r²SCAN predicts that a Zn-for-Pd substitution (Zn_Pd) (next to 10 Pd and 2 V) in VPd8 in I4/mmm, no. 139 (1 in 24) has a density of states within about 0.4 eV of the Fermi level of 0.881 states/eV per atom.

r²SCAN gives CrRh4CuGa2 in P4/mmm, no. 123 (at 2.5 GPa) a density of states within about 0.4 eV of the Fermi level of 0.491 states/eV per atom, a highest zone-centre vibration of the computed cell of 284.3 cm⁻¹ and a largest spin moment on one atom of 2.680 μB.

LDA predicts that CdSn2S3 in I4/mmm, no. 139 (I4/mmm order) has a density of states within about 0.4 eV of the Fermi level of 0.088 states/eV per atom.

PBEsol gives Ni2CuAl3 in Cmmm, no. 65 a density of states within about 0.4 eV of the Fermi level of 0.286 states/eV per atom.

r2SCAN-L gives MnFe2Si in P4/mmm, no. 123 (spins parallel) a density of states within about 0.4 eV of the Fermi level of 0.628 states/eV per atom, a spin polarisation near the Fermi level of 67.82 % and a largest spin moment on one atom of 2.735 μB.

r²SCAN gives Mg substituting for Sc (8-fold site) in Sc4IrPt2Zn in R-3m (1 in 16) a density of states within about 0.4 eV of the Fermi level of 0.464 states/eV per atom.

rev-vdW-DF2 predicts that Hf3Zr2Se7Te3 in P3m1 has a density of states within about 0.4 eV of the Fermi level of 0.243 states/eV per atom.

PBEsol gives Fe substituting for Si in Mn3Si in Fm-3m (1 in 8) (remark: doubtful) a density of states within about 0.4 eV of the Fermi level of 1.036 states/eV per atom, a spin polarisation near the Fermi level of 61.14 %, a net spin moment of the cell of 12.38 μB and a largest spin moment on one atom of 2.250 μB.

r²SCAN gives Zr2ScFe2Cu in I4mm (+3.6% biaxial strain in the (110) plane, other dimensions held) a density of states within about 0.4 eV of the Fermi level of 0.612 states/eV per atom, an energy relative to the unstrained cell of 37.52 meV/atom and a mean in-plane stress, positive in tension of 9.712 GPa.

HISS predicts that Ir2CoPtSi2 in P3m1, no. 156 has a density of states within about 0.4 eV of the Fermi level of 0.258 states/eV per atom, a spin polarisation near the Fermi level of 4.06 % and a largest spin moment on one atom of 2.262 μB.

LDA gives Ta substituting for Hf (9-fold site) in Hf3CuGa3 in C2/m (16.7% Ta) a density of states within about 0.4 eV of the Fermi level of 0.560 states/eV per atom.

r2SCAN+rVV10 predicts that Ge substituting for Se (site 2 of 4) in 4Hc-TaSe2 in P63mc (12.5% Ge) has a density of states within about 0.4 eV of the Fermi level of 0.597 states/eV per atom.